Simulation summary

Q: What does SevenNet-0 (machine-learned potential) give for Sr₈Ir₄CoCu₃ in R3m, no. 160?
A: The elastic constant C11 is 62.68 GPa, the elastic constant C12 is 42.58 GPa, the elastic constant C13 is 0.99 GPa, the elastic constant C33 is 3.46 GPa and the elastic constant C44 is -0.03 GPa.

Task: estimate the HSE06+D3 result for FeV₂O₄ in Fd3̄m, no. 227 (remark: D3 may have made this false; in the listed cell's axes, as a mean over any domains of the calculated I4_1/amd structure).
Answer: elastic constant C11 230 GPa, elastic constant C12 180 GPa, elastic constant C13 180 GPa, elastic constant C33 230 GPa, elastic constant C44 86.2 GPa and elastic constant C66 86.2 GPa

Task: estimate the MACE-MPA-0+D3(BJ) (machine-learned potential) result for K₂TlFeO₄ in I4̄, no. 82 (remark: not the ground state).
Answer: elastic constant C11 93.80 GPa, elastic constant C12 32.63 GPa, elastic constant C13 35.84 GPa, elastic constant C33 35.41 GPa and elastic constant C44 19.95 GPa

Task: estimate the BEEF-vdW result for hcp Y in P63/mmc.
Answer: elastic constant C11 73.1 GPa and elastic constant C13 22.3 GPa
Experiment gives it a C11 of 77.9 GPa (hcp, single crystal, 300 K) and a C13 of 21 GPa (hcp, single crystal, 350 K).